DFT results

With r2SCAN+SOC, we obtain for HfZrCN in I41md an average volume per atom of 12.3 A^3/atom.
Calculations on Mn3Au11 in C2/m with r2SCAN yield an average volume per atom of 17.0 A^3/atom.